First-principles data

Formula; Symmetry; Functional; Unit cell volume [Å³]; Number of formula units Z; Volume per atom [Å³]
Ti3VCN3; P4mm; vdW-DF2; 80.40; 1; 10.05